Simulation summary

r²SCAN shifted to the HSE06 gap + spin-orbit coupling predicts that Cs3Al2Bi3 (P21/m) has a calculated E_onset − Eg of 0.29 eV, a direct-transition absorption onset at α = 10 × 10⁴ cm⁻¹ of 1.59 eV, an absorption coefficient at 589 nm from direct transitions of 22 per μm and an ideal solar cell efficiency η (thickness L = 0.5 μm, direct absorption) of 18.7 %. r²SCAN shifted to the HSE06 gap predicts that ordered Cs0.5K1.5AuH3 (No. 164) has a calculated E_onset − Eg of 0.47 eV, a direct-transition absorption onset at α = 10 × 10⁴ cm⁻¹ of 3.60 eV, an absorption coefficient at 589 nm from direct transitions of 0.00 per μm and an ideal solar cell efficiency η (thickness L = 0.5 μm, direct absorption) of 7.2 %.